With DFT (r2SCAN), we obtain for rhombohedral Au2ZnSb (space group No. 166) a plasma energy ħω_p of 8.05 eV, a √⟨v_F²⟩ of 11.2 ×10⁵ m/s, a ρλ of 8.83 ×10⁻¹⁶ Ω m², a minimum plasma frequency of 7.58 eV, a maximum Drude plasma frequency of 8.91 eV and a resistivity–mean free path product along the best axis of 7.36 ×10⁻¹⁶ Ω m².
Calculations on hexagonal Ac2Zn6Si3 (space group No. 189) with DFT (r2SCAN) yield a plasma energy ħω_p of 1.30 eV, a √⟨v_F²⟩ of 3.43 ×10⁵ m/s, a ρλ of 118 ×10⁻¹⁶ Ω m², a minimum plasma frequency of 1.17 eV, a maximum Drude plasma frequency of 1.52 eV and a resistivity–mean free path product along the best axis of 91.2 ×10⁻¹⁶ Ω m².
With DFT (r2SCAN), we obtain for FePd3 (space group Pmmn) a plasma energy ħω_p of 4.67 eV, a √⟨v_F²⟩ of 5.54 ×10⁵ m/s, a ρλ of 15.4 ×10⁻¹⁶ Ω m², a minimum plasma frequency of 4.34 eV, a maximum Drude plasma frequency of 4.96 eV and a resistivity–mean free path product along the best axis of 13.7 ×10⁻¹⁶ Ω m².
Calculations on orthorhombic Sc6Mn2Sb (space group No. 71) with DFT (r2SCAN) yield a plasma energy ħω_p of 0.93 eV, a √⟨v_F²⟩ of 1.16 ×10⁵ m/s, a ρλ of 70.6 ×10⁻¹⁶ Ω m², a minimum plasma frequency of 0.81 eV, a maximum Drude plasma frequency of 1.01 eV and a resistivity–mean free path product along the best axis of 59.2 ×10⁻¹⁶ Ω m².